[PBEsol+DMFT] PtNi2Ag3O6 in C2/m, #12: largest persistent d-electron local moment in the paramagnet = 1.732 μ_B, largest instantaneous d-electron local moment = 1.825 μ_B
[DD-PBE0] CBrN in P4/nmm, #129, P = 1 GPa: calculated E_g = 8.2 eV